* lead hafnium oxide (#161): r2SCAN r2SCAN electronic dielectric constant 5.52
* SrPt₃Ga₂ (#191): r2SCAN formation energy per atom -0.95 eV/atom
* lead dibromide (#147): r2SCAN D_calc 5.55 g/cc, energy above the lowest-energy combination of other phases 19 meV/atom, E_coh 2.88 eV/atom [observed: PbBr2 (Pnma): density 6.67 g/cm³, cohesive energy 2.42 eV per atom (heats of formation)]
* Y₂ScAlN₄ (#166): PET-OMAD-S (machine-learned potential) second-order elastic constant C44 112.9 GPa, isotropic Poisson ratio (VRH) 0.256, polycrystalline P-wave velocity 7.851 km/s, polycrystalline transverse sound velocity 4.494 km/s, elastic Debye temperature θ_D 649.9 K